[PBEsol] titanium niobium carbide (TiNbC2) in R-3m, No. 166: cell volume V (hexagonal axes, 12 atoms) = 125.6 Å³, volume per atom = 10.47 Å³
[PET-OMat-S+D3(BJ) (machine-learned potential)] scandium aluminum nitride (Sc2AlN3) in I4/mmm, No. 139: cell volume V (Z = 2) = 124.7 Å³
[HISS+SOC] strontium lithium silver phosphide (Sr2LiAgP2) in Pmm2, No. 25: cell volume V (Z = 2) = 275.6 Å³, volume per atom = 22.96 Å³
[r²SCAN+rVV10] aluminum bromide (AlBr3) in P2_1/c, No. 14: cell volume V (16 atoms) = 512.5 Å³
[r2SCAN] Ca(BF4)2 in I4_1/acd, No. 142: cell volume V (Z = 8) = 1179 Å³, volume per atom = 13.40 Å³
[PBEsol] LaSnAlTiO6 in F-43m, No. 216: cell volume V = 450.8 Å³, number of formula units Z = 4
[r2SCAN] Ga7AlP4As4 in R3m, No. 160: cell volume V (hexagonal axes) = 1031 Å³, number of formula units Z = 3
[r²SCAN+U] nickel technetium oxide (NiTcO3) in R32, No. 155: cell volume V (hexagonal axes, 30 atoms) = 314.1 Å³
[AM05] Cd3PClI2 in Pm, No. 6: cell volume V (7 atoms) = 245.0 Å³
[r²SCAN+rVV10] zinc telluride (ZnTe) in F-43m, No. 216: cell volume V (Z = 4) = 225.0 Å³
[PBEsol] intermetallic Hf2ZrNb6Mo3 in Cmmm, No. 65: cell volume V = 428.1 Å³, number of atoms in the cell = 24
[r²SCAN+rVV10] Bi2MgTe4 in R-3m: cell volume V (hexagonal axes, 21 atoms) = 684.2 Å³